Calculated properties

When Ni$_6$MnAs [P4/mmm] is calculated with r2SCAN with spin-orbit coupling in second variation, the orbital moment of the most magnetic atom in r2SCAN is 0.010 μB. When Co$_2$Mn$_4$Po [Cmcm] is calculated with r2SCAN with spin-orbit coupling in second variation, the orbital moment of the most magnetic atom in r2SCAN is 0.040 μB.